Simulation summary

monoclinic Y6SbAs2Se3 in #12 / r2SCAN+rVV10 / permittivity at 633 nm (ε1): 4.2 / permittivity at 633 nm (ε2): 2.6
Cr3Si contact on Si(100), with segregated Zn / r2SCAN with HSE06 band edges (remark: this method failed its lab check) / electron barrier: 0.64 eV / hole barrier: 0.48 eV
4H-SiC in P63mc, Sr on C's site, site 2a at 0 0 0.19 / r2SCAN with HSE06 band edges (remark: further charges may be stable) / emission width at 300 K (hole capture at charge +2): 0.38 eV
Cmc21 Si2N2O(110)/P-3m1 La2O2S(0001) junction / r2SCAN+rVV10 with HSE06 band edges / valence offset (film less substrate): -0.08 eV / conduction offset (film less substrate): 2.49 eV